Calculated properties

compound; symmetry; case; method; acceptor level above the VBM [eV]; deepest defect level measured from the nearest band edge [eV]; defect-related photoluminescence (PL) peak energy [eV]; classical capture barrier height in the configuration coordinate diagram [eV]
Be₂Si₂As₃P; C2; Sn-on-As substitution (SnAs); r2SCAN, against HSE06's band edges; 0.83; 0.77; 0.71; 1.08